First-principles data

LAK run on full-Heusler Co₂FeSi finished: conventional cell volume = 182.5 Å³, number of formula units Z = 4, volume per atom = 11.41 Å³
r2SCAN meta-GGA run on RbAgHfTe₃ in P2₁/m finished: conventional cell volume = 395.8 Å³, number of atoms in the cell = 12
r²SCAN+rVV10 run on CsRb₂InAs₂ in Ibam finished: conventional cell volume = 907.0 Å³, number of formula units Z = 4
SCAN run on Ta₂AlC in R3m finished: conventional cell volume (hexagonal axes, Z = 3) = 169.0 Å³
HSE06 hybrid DFT run on In₂AlNSb₂ in P3m1 finished: conventional cell volume = 154.6 Å³, number of atoms in the cell = 6
DFT (PBE) run on LaTiSi₂ in Pmn2₁ finished: conventional cell volume = 160.2 Å³, number of formula units Z = 2
PET-OMat-S+D3(BJ) (machine-learned potential) run on ruthenium tetroxide (RuO₄) in C2/c finished: conventional cell volume = 313.5 Å³, number of atoms in the cell = 20, volume per atom = 15.68 Å³
r²SCAN+rVV10 run on CsRbCd₂Cl₆ in Pmn2₁ finished: conventional cell volume = 559.0 Å³, number of formula units Z = 2
MACE-MPA-0 (machine-learned potential) run on KFeSe₂ in C2/c (remark: doubtful: it relaxed to a cell whose proportions differ from the given one's by over 8%) finished: conventional cell volume (16 atoms) = 431.4 Å³
r²SCAN+rVV10 run on W₃Se₄Br₄ in P3m1 finished: conventional cell volume (11 atoms) = 260.7 Å³
DFT (PBEsol) run on HfAu2 in P6/mmm finished: conventional cell volume (3 atoms) = 53.99 Å³
r2SCAN meta-GGA run on MgLa₂Y in P4mm finished: conventional cell volume = 131.3 Å³, number of atoms in the cell = 4
DFT (PBE) run on hexagonal tungsten mononitride in P6̄m2 finished: conventional cell volume = 20.82 Å³, number of atoms in the cell = 2
DFT (PBEsol) run on BaSnHfZrO6 in I-4 finished: conventional cell volume = 280.7 Å³, number of atoms in the cell = 20
r2SCAN meta-GGA run on Mg₂HgZnO₄ in P4mm finished: conventional cell volume = 89.99 Å³, number of formula units Z = 1, volume per atom = 11.25 Å³
r²SCAN+rVV10 run on NaTlS in P4/nmm finished: conventional cell volume = 148.9 Å³, number of atoms in the cell = 6
r²SCAN+rVV10 run on Tl2SeOF4 in Cmcm finished: conventional cell volume (Z = 4) = 558.7 Å³
HSE06 hybrid DFT run on Ba7TiSn6O21 in R-3 finished: conventional cell volume (hexagonal axes, Z = 3) = 1448 Å³
HSE06 hybrid DFT run on molybdenum disulfide (MoS₂) in P4₂/mnm finished: conventional cell volume (Z = 2) = 107.7 Å³, volume per atom = 17.95 Å³
r2SCAN meta-GGA run on Cs2PdSe8 in I41/acd finished: conventional cell volume = 3052 Å³, number of formula units Z = 8
r²SCAN+U run on Li₂FeF₆ in P4₂/mnm finished: conventional cell volume = 187.9 Å³, number of atoms in the cell = 18
PET-OMat-S (machine-learned potential) run on sphalerite-type cadmium selenide finished: conventional cell volume (8 atoms) = 239.2 Å³
r2SCAN meta-GGA run on PdAu₂Cd₂ in I4/mmm finished: conventional cell volume (Z = 2) = 178.0 Å³
r²SCAN+rVV10 run on Tl₂InTaSe₄ in I4̄2m finished: conventional cell volume = 481.6 Å³, number of formula units Z = 2